Calculated properties

| formula | symmetry | method | result |
|---|---|---|---|
| rhombohedral Ag₄Au₅Cu₆ | No. 146 | EAM (force field) | unit cell volume (hexagonal axes, 45 atoms) 735.1 Å³ |
| orthorhombic Fe₆AlSi | No. 65 | r2SCAN | cell volume (64 atoms) 756.5 Å³ |
| Ho2Sc2Co7Si2 | Pbam | PBE | unit cell volume 383.0 Å³; number of formula units Z 2; volume per atom 14.73 Å³ |
| orthorhombic MgZnS₂ | No. 31 | r2SCAN | cell volume 168.8 Å³; number of atoms in the cell 8 |
| rhombohedral Ti₂Cr₃Fe | No. 166 | r2SCAN | unit-cell volume (hexagonal axes) 240.5 Å³; number of atoms in the cell 18 |
| orthorhombic Rh₅IrAl₆ | No. 65 | r2SCAN | volume of the conventional unit cell (Z = 2) 317.8 Å³ |
| monoclinic NaSbS2 | C2/c | r2SCAN-L | unit cell volume (16 atoms) 386.9 Å³ |
| beta-GaS | No. 194 | HSEsol | cell volume V (8 atoms) 176.9 Å³ |